DFT results

Boltzmann equation in PET-MAD, on a structure that the potential relaxed and DFT didn't predicts that ScSiO2N [C2/m] (temperature: 300, grain: 20) has a mean lattice thermal conductivity at 300 K by the Boltzmann equation in a learned potential of 18.91 W/(m K), a lattice thermal conductivity in its best direction at 300 K by the Boltzmann equation in a learned potential of 27.44 W/(m K), a lattice thermal conductivity in its worst direction at 300 K by the Boltzmann equation in a learned potential of 9.29 W/(m K), a ratio of the best direction's lattice thermal conductivity to the worst's at 300 K by the Boltzmann equation in a learned potential of 2.95, a mean lattice thermal conductivity with one isotope of each element at 300 K by the Boltzmann equation in a learned potential of 18.98 W/(m K) and a mean width of the phonons, as a share of their frequency, at 300 K by the Boltzmann equation in a learned potential of 0.93 %.